Compound	Symmetry	Theory	Remark	Result
TiTa4Nb4 intermetallic	I4/mmm, no. 139	DFT (r2SCAN)	-	total spin moment 0.00 μB/formula unit
LiCrTiO4 (lithium chromium titanate)	P4_322, no. 95	DFT (r2SCAN)	-	total spin moment 0.00 μB/formula unit
Pa3CsO2N4	C2/m, no. 12	r2SCAN+rVV10	-	total magnetic moment 0.00 μB per formula unit
Co3AgAl4 intermetallic	Im-3m, no. 229	WC	another spin order may be lower	net magnetic moment 1.09 μB/formula unit
copper titanium sulfide Cu2TiS2	P-3m1, no. 164	r2SCAN+rVV10	-	total spin moment per formula unit 0.00 μB
rubidium silver plutonium selenide Rb2Ag2PuSe4	C2/m, no. 12	r2SCAN+rVV10	-	M_tot per f.u. 0.00 Bohr magnetons
FeNi4Cu intermetallic	Pmmm, no. 47	DFT (r2SCAN)	-	total magnetization 5.5 μB per formula unit
rubidium platinum neptunium oxide Rb2PtNp3O12	R-3m, no. 166	r2SCAN+U	-	net moment 1.00 μB/formula unit
ZnSnN2 (zinc tin nitride)	P3m1, no. 156	DFT (r2SCAN)	-	total magnetic moment 0.00 μB/formula unit
Zr8Cr2FePt	C222	optPBE-vdW	-	total spin moment per formula unit 0.36 μB
calcium europium tungsten oxide CaEu2WO6	R-3, no. 148	r2SCAN+rVV10	-	net magnetic moment 14.0 μB per formula unit
Nd3B2N4	Immm, no. 71	DFT (r2SCAN)	4f moments left out	magnetic moment 0.00 μB per formula unit
cobalt tin chloride CoSnCl6	R-3, no. 148	HSEsol	another spin order may be lower	magnetic moment 3.00 μB per formula unit
K5Mo3O12H	P-1, no. 2	DFT (r2SCAN)	-	total magnetic moment 0.00 μB per formula unit
Li2SiTeO6	P-31c, no. 163	DFT (r2SCAN)	-	net magnetic moment 0.00 μB per formula unit
Y2OsPtAl2	Pmc21	DFT (r2SCAN)	-	total spin moment 0.00 μB/formula unit
Y2Pt5Ga4 intermetallic	P-3m1, no. 164	DFT (r2SCAN)	-	total magnetic moment per formula unit 0.00 μB
Ag2LiCs3TeS2	Cmcm, no. 63	HSE06+D3	-	total magnetic moment 0.00 μB/formula unit
delafossite copper gallium oxide	R-3m, no. 166	r2SCAN+rVV10	-	magnetic moment 0.00 μB per formula unit
GaTeCl	Pnnm, no. 58	r2SCAN+rVV10	-	magnetic moment per formula unit 0.00 μB
potassium niobium sulfide KNbS3	Cmcm, no. 63	HSEsol	-	magnetic moment per formula unit 0.00 μB
MnP (manganese phosphide)	P6_3/mmc, no. 194	optB88-vdW	not the ground state	magnetic moment 1.86 μB per formula unit
NaCl-type neptunium monosulfide	-	DFT (r2SCAN)	another spin order may be lower	magnetic moment 4.08 μB/formula unit
Sc3Co2ZnIn3	P-6	DFT (r2SCAN)	the magnetic order is undecided	net magnetic moment 0.77 μB/formula unit
cesium erbium sulfide CsErS2	P6_3/mmc, no. 194	TASK	not the ground state	total spin moment 3.0 μB/formula unit
copper tantalum oxide CuTaO3	R-3c, no. 167	DFT (r2SCAN)	-	total magnetic moment 0.00 μB per formula unit
iron aluminum germanide Fe3AlGe2	P6/mmm, no. 191	DFT (LDA)	other calculations of this phase find no net moment	total magnetic moment per formula unit 4.14 μB
magnesium beryllium manganese oxide MgBeMnO4	Pnma, no. 62	r2SCAN+U	the magnetic order is undecided	magnetic moment per formula unit 3.00 μB
La2NbO5	C2/m	hybrid DFT (HSE06)	-	net moment 0.00 μB/formula unit
NbCoPd	Cmcm	DFT (r2SCAN)	-	magnetic moment per formula unit 0.00 μB
OsTl3Br2Cl6	C2/m, no. 12	r2SCAN+rVV10	-	magnetic moment 0.00 μB per formula unit
MnFe8Ni3 intermetallic	Pmmm, no. 47	PBEsol+SOC	another spin order may be lower	magnetic moment 24.97 μB per formula unit